First-principles data

When orthorhombic LuBaCsTe3 (Cmcm) is calculated with GGA-PBE, the D_calc is 4.51 g/cm3, the decomposition energy (negative if stable) is 112 meV/atom and the atomization energy per atom is 3.71 eV per atom.